- Sc6IrRuPt4 (C2/m): HISS (remark: doubtful: the cells may differ in a second way, such as a distortion that only some of them made, so their differences needn't come from the stated change) density of states within about 0.4 eV of the Fermi energy 0.338 states/eV per atom, ΔH_mix relative to Sc3RuPt2 (P-3m1) and Sc3IrPt2 (P-3m1) -1.061 meV/atom
- ScZr2AlC (P4/mmm): r2SCAN imaginary part of the dielectric constant due to interband transitions at 3 eV 19, imaginary part of the dielectric constant due to interband transitions at 5 eV 7.2
- K2CuVSe2S2 (Fdd2): r2SCAN, from the elastic constants longitudinal elastic wave velocity of the polycrystalline aggregate 3.35 km s⁻¹, polycrystalline transverse sound velocity 1.86 km s⁻¹, θD from the elastic constants Cij 200 K
- Mo4Cu3 (Fmmm): PBEsol average volume per atom 14 Å³/atom
- Cs2LiMnCl6 (C2/m): HSE06 computed bandgap 1.6 eV
- Ta0.222Mo0.778Si2 (P6_222), randomly substituted solid solution: r2SCAN ΔH_mix 12.6 meV/atom, Ω (regular solution model) 0.220 eV per shared site, density ρ 6.99 g cm⁻³, excess volume relative to Vegard's law 0.0 %
- YbNi2P2 (I4/mmm): r2SCAN bulk modulus B 143 GPa
- BaGaSbF (P4/nmm): r2SCAN+rVV10 imaginary part of the dielectric constant due to interband transitions at 0.5 eV 0.38, imaginary part of the dielectric constant due to interband transitions at 0.75 eV 0.23, imaginary part of the dielectric constant due to interband transitions at 1 eV 0.16, imaginary part of the dielectric constant due to interband transitions at 1.25 eV 0.22, imaginary part of the dielectric constant due to interband transitions at 1.5 eV 1.9, imaginary part of the dielectric constant due to interband transitions at 2 eV 10
- Ag6ReBr12 (R-3): r2SCAN+rVV10 avg. Bader charge (Ag) 0.58 e, avg. Bader charge (Re) 1.49 e, avg. Bader charge (Br) -0.41 e
- Sr2TiO(AsO4)2 (Cc): r2SCAN computed bandgap 3.5 eV
- ZrSnF6 (P2/c), native tin interstitial (Sn_i): r2SCAN+rVV10 with HSE06 band edges N_unpaired (q = +4) 0.00, N_unpaired (q = +2) 0.00, N_unpaired (q = 0) 0.00, N_unpaired (q = -1) 1, N_unpaired (q = -2) 0.00
- tantalum oxide tribromide (C2/m): HSE06 computed minimum direct band gap 3.42 eV
- stannite-type AZTS, bands: hse06, direction: fastest, kelvin: 300, field: 100, length: 50: ensemble Monte Carlo (on r2SCAN's valleys corrected by HSE06) mean electron velocity over the first 50 nm of travel (E = 100 kV/cm) 2.55 10⁷ cm/s, Monte Carlo electron mobility along the field 760 cm²/Vs
- Ti2IrAu2 (Cmmm): r2SCAN DOS at EF 0.69 per eV per atom
- CaAuAl (Pnma): r2SCAN highest lattice vibrational frequency 279 1/cm, mean phonon frequency 158 1/cm, θD (from mean phonon frequency) 303 K, max. phononic bandgap width 34 1/cm, zero-point energy 29.4 meV/atom, constant-volume specific heat capacity at 298 K 0.268 J/g·K
- barium tellurate (Pbcn): HSE06 computed bandgap 4.2 eV
- zinc blende magnesium selenide, oxygen substitutional on selenium (O_Se): r2SCAN+rVV10 with HSE06 band edges (+/0) donor level above the valence band 0.32 eV, (+/0) donor level below the conduction band 3.34 eV
- Cs3LaPu2S6 (C2/m): r2SCAN+rVV10 μ0M 0.31 T
- BaSc2Pd9 (R-3m): r2SCAN real part of the dielectric function at 633 nm -5.2, absorptive part ε2 of the complex permittivity for 633 nm light 22
- Sn5Se7 (C2/m), neutral missing tin atom (v_Sn), 4i, frac. coords. 0.33 0 0.18, μ_Sn at the Sn-rich limit: r2SCAN+rVV10 formation energy without structural relaxation 1.53 eV
- C4H9Br2NO2Pb2 (P-1): r2SCAN+rVV10 shear modulus G 6.5 GPa, modulus of elasticity in tension 17.2 GPa, ν 0.33, density ρ 4.35 g cm⁻³, bulk modulus under hydrostatic loading 16.3 GPa, AU 1.2
- calcium titanium trioxide (Imma): r2SCAN shifted to the HSE06 gap energy at which direct absorption first reaches 1 per micrometre 4.03 eV, computed absorption threshold measured from the band-gap energy 0.28 eV, energy at which direct absorption first reaches 10 per micrometre 4.23 eV, direct optical absorption coefficient α at λ = 589 nm 0.00 per μm, theoretical maximum power conversion efficiency of a 0.5 μm thick solar cell from direct absorption 0.0 %
- BaSr6Mg (Amm2): r2SCAN Ba 5d contribution to N(EF) in states per eV per Ba atom 0.91, Sr 4d contribution to N(EF) in states per eV per Sr atom 0.62
- BiPdSbO6 (P-31c), absolute temperature 300 K: r2SCAN intragrain lattice thermal conductivity along a for a grain size of 100 nm 5.6 W/(m K), intragranular κ_lat along the b axis (grain size 100 nm) 5.6 W/(m K), c-axis lattice thermal conductivity of a single 100 nm grain 4.0 W/(m K)
- LaBiCu2O2S2 (P4mm), missing bismuth atom (v_Bi), in the growth environment that most promotes this defect: r2SCAN with HSE06 band edges (remark: further charges may be stable) formation energy at the VBM for charge state -3 4.52 eV
- YCuS2 (R-3m): PBEsol me* 0.63 mₑ
- Zr4AlC2 (Cmcm), (001) surface: r2SCAN specific surface energy 1.9 J/m^2
- AgCuCdGeSe4 (I-4): r2SCAN+SOC (remark: The undoped crystal's own electrons and holes change the coefficient by 10 μV/K or more up to 10¹⁸ per cm³ at 300 K, up to 10¹⁹ at 600 K and up to 10²⁰ at 900 K, and the second set's often at heavier doping and lower temperature too. Those values, of which some even have their sign reversed, hang on the gap, and on giving electrons and holes the same relaxation time. r2SCAN usually makes a gap too narrow. HSE06 gives these bands a gap of 0.76 eV) S_undoped(300 K) with DOS scattering -158 μV K⁻¹, S_undoped(600 K) with DOS scattering -79 μV K⁻¹, S_undoped(900 K) with DOS scattering -57 μV K⁻¹
- Mg2OsH4 (Cmcm): HSE06 computed minimum direct band gap 3.01 eV, bandgap calculated with spin–orbit coupling (SOC) 2.22 eV, computed min. direct gap (incl. SOC) 2.79 eV
- CaBi2RuO8 (P2/m), at 300 K: r2SCAN intragrain lattice thermal conductivity along a for a grain size of 100 nm 3.1 W/(m K), intragranular κ_lat along the b axis (grain size 100 nm) 3.3 W/(m K), c-axis lattice thermal conductivity of a single 100 nm grain 3.0 W/(m K)
- Zr3GeO8 (I-42m), native oxygen interstitial (O_i), in the growth environment that most promotes this defect: r2SCAN with HSE06 band edges formation energy ΔEf with the Fermi level at the center of the bandgap 2.23 eV
- Sc4NiRh2Ga (R-3m): r2SCAN formation energy -0.8 eV per atom